Simulation summary

We ran DFT (r2SCAN) on Ti6PdC4 (Cmcm) and found that its B_0 is 206 GPa.

When trigonal Ni₂GaAl₂ (P-3m1) is calculated with DFT (r2SCAN), the B_0 is 147 GPa.

We ran DFT (r2SCAN) on tetragonal Er₂Pd₂Pb (P4/mbm) and found that its B_0 is 94 GPa.

We ran DFT (PBEsol) on BaZnAg2Ga (I4mm) and found that its B_0 is 56 GPa.